Simulation summary

AgAl6 (R-3, #148) was studied in DFT-r2SCAN, where its energy above hull equals 45 meV/atom, its cohesive energy equals 3.46 eV/atom, its states at Fermi level equals 0.34 per eV per atom, its unenhanced Sommerfeld coefficient equals 5.53 mJ/(mol K²) and its density equals 3.94 g/cm³. Within PBEsol+DMFT, Rh2Co3 (R-3m, #166) is found to have an electronic heat capacity coefficient γ of 60.90 mJ/(mol K²). Within DFT-r2SCAN, La6PtAg5 (Cmmm, #65) is found to have an energy above hull of 24 meV/atom, a cohesive energy of 4.05 eV/atom, a states at Fermi level of 0.78 per eV per atom, an unenhanced Sommerfeld coefficient of 22.1 mJ/(mol K²), a density of 8.00 g/cm³ and a formation energy with spin-orbit coupling of -0.416 eV/atom. TlAs2O6 (P-31m, #162) was studied in DFT-r2SCAN, where its vibrational entropy (50 K) equals 19.8 J/(mol K), its vibrational entropy (100 K) equals 49.5 J/(mol K), its vibrational entropy (200 K) equals 110.7 J/(mol K), its vibrational entropy (298 K) equals 166.5 J/(mol K), its vibrational entropy (600 K) equals 295.2 J/(mol K) and its vibrational entropy (1000 K) equals 402.3 J/(mol K). RbBa2La18Cu32Au6 (R-3m, #166) was studied in r²SCAN, harmonic, where its ratio of the lowest phonon gap's upper edge to its lower (1 if there is no gap) by r2SCAN equals 1, its zero-point energy by r2SCAN equals 19.4 meV per atom and its vibrational entropy at 298 K by r2SCAN equals 2631 J/(mol K). PdAu6Sn (I4/mmm, #139) was studied in PBEsol+DMFT, where its electronic heat capacity coefficient γ equals 4.952 mJ/(mol K²). Within DFT-r2SCAN, Ni2PtIn (I4/mmm, #139) is found to have an energy above hull of 126 meV/atom, a cohesive energy of 4.53 eV/atom, a states at Fermi level of 0.69 per eV per atom, an unenhanced Sommerfeld coefficient of 6.56 mJ/(mol K²), a density of 12.79 g/cm³ and a formation energy with spin-orbit coupling of -0.181 eV/atom. SnP (I4mm, #107) was studied in PET-OMAD-S (machine-learned potential), where its lowest optical phonon at the zone centre (negative if imaginary) equals 206.0 cm⁻¹, its mean linear thermal expansion coefficient at 300 K equals 8.801 10⁻⁶/K, its thermal expansion coefficient across the c axis at 300 K equals 22.81 10⁻⁶/K, its thermal expansion coefficient along the c axis at 300 K equals -19.21 10⁻⁶/K, its mean Grüneisen parameter at 300 K equals 0.664 and its heat capacity at constant pressure at 300 K equals 47.24 J/(mol K). Within DFT-r2SCAN, Pu4Cl5F4 (I4/m, #87) is found to have an energy above hull of 0.0 meV/atom, a cohesive energy of 4.83 eV/atom, a states at Fermi level of 0.80 per eV per atom, an unenhanced Sommerfeld coefficient of 24.7 mJ/(mol K²), a density of 7.99 g/cm³ and a formation energy with spin-orbit coupling of -2.969 eV/atom. Within DFT-r2SCAN, MgAg6Al6 (P6/mmm, #191) is found to have an energy above hull of 59 meV/atom, a cohesive energy of 3.13 eV/atom, a states at Fermi level of 0.21 per eV per atom, an unenhanced Sommerfeld coefficient of 6.4 mJ/(mol K²) and a density of 6.19 g/cm³. ZrMn2Si2 (I4/mmm, #139) was studied in DFT-r2SCAN, where its energy above hull equals 0.0 meV/atom, its cohesive energy equals 4.92 eV/atom, its states at Fermi level equals 0.41 per eV per atom, its unenhanced Sommerfeld coefficient equals 4.90 mJ/(mol K²) and its density equals 5.90 g/cm³. Within DFT-r2SCAN, MnRh4CuIn2 (P4/mmm, #123) is found to have an energy above hull of 30 meV/atom, a cohesive energy of 4.59 eV/atom, a states at Fermi level of 0.57 per eV per atom, an unenhanced Sommerfeld coefficient of 10.64 mJ/(mol K²) and a density of 10.56 g/cm³.